Simulation summary

Formula  Symmetry  Theory  Result
monoclinic Ga<sub>2</sub>Ag<sub>2</sub>SeS<sub>3</sub>  C2  r2SCAN  mean Ag Bader volume 22.1 Å^3; mean Ga Bader volume 13.0 Å^3; mean Se Bader volume 29.9 Å^3; mean S Bader volume 26.1 Å^3
TaNb4S8  P63/mmc  r2SCAN  mean Ta Bader volume 13.3 Å^3; mean Nb Bader volume 13.3 Å^3; mean S Bader volume 21.8 Å^3
orthorhombic WZrGe  Pnma  r2SCAN  mean Zr Bader volume 14.3 Å^3; mean W Bader volume 19.2 Å^3; mean Ge Bader volume 18.9 Å^3
monoclinic TaAm<sub>2</sub>ScO<sub>6</sub>  P2<sub>1</sub>/c  r2SCAN  mean Sc Bader volume 8.3 Å^3; mean Am Bader volume 19.1 Å^3; mean Ta Bader volume 9.1 Å^3; mean O Bader volume 12.5 Å^3
orthorhombic AuLa<sub>2</sub>  Pnma  r2SCAN  mean La Bader volume 27.0 Å^3; mean Au Bader volume 37.9 Å^3
tetragonal Zn<sub>2</sub>CuTi<sub>3</sub>  P4/mmm  r2SCAN  mean Ti Bader volume 11.9 Å^3; mean Cu Bader volume 17.5 Å^3; mean Zn Bader volume 18.4 Å^3
rhombohedral Ta<sub>4</sub>PbO<sub>11</sub>  R32  r2SCAN  mean Pb Bader volume 21.5 Å^3; mean Ta Bader volume 8.9 Å^3; mean O Bader volume 13.3 Å^3
monoclinic KSbSiS<sub>4</sub>  P2<sub>1</sub>/c  r²SCAN+rVV10  mean K Bader volume 21.8 Å^3; mean Sb Bader volume 21.9 Å^3; mean Si Bader volume 5.6 Å^3; mean S Bader volume 32.3 Å^3
BaRuGa3  Cm  r2SCAN  mean Ba Bader volume 27.2 Å^3; mean Ru Bader volume 22.1 Å^3; mean Ga Bader volume 20.9 Å^3
monoclinic AuPtY<sub>4</sub>Se<sub>2</sub>  P2/m  r²SCAN+rVV10  mean Y Bader volume 15.6 Å^3; mean Pt Bader volume 34.8 Å^3; mean Au Bader volume 34.6 Å^3; mean Se Bader volume 32.0 Å^3
monoclinic Sn<sub>3</sub>Au<sub>2</sub>Ca<sub>2</sub>  C2/m  r2SCAN  mean Ca Bader volume 14.8 Å^3; mean Au Bader volume 29.4 Å^3; mean Sn Bader volume 28.4 Å^3
hexagonal CuY<sub>2</sub>As<sub>2</sub>  P6<sub>3</sub>/mmc  r2SCAN  mean Y Bader volume 15.7 Å^3; mean Cu Bader volume 15.6 Å^3; mean As Bader volume 29.0 Å^3